Computed values

r2SCAN run on SiO2/Si(110):K_i, abrupt interface, 2D concentration of 0.8×10¹⁴ atoms per cm² (remark: another sort of site lies lower; a nearly equal site gives another shift; includes band bending; an idealized interface; this method failed its lab check) finished: potential step from the dopant (rise of SiO2's bands against Si's) = -1.61 eV